First-principles data

Gd3O6Sc in Cmc2_1 by HSE06 hybrid DFT -> cutoff MFP giving half of the total lattice thermal conductivity at 300 K by the BTE with the HSE06 hybrid functional 44.0 nm, proportion of heat-carrying phonon scattering due to 4-phonon interactions at 300 K (Peierls-Boltzmann equation, HSE06 hybrid functional) 9.0 %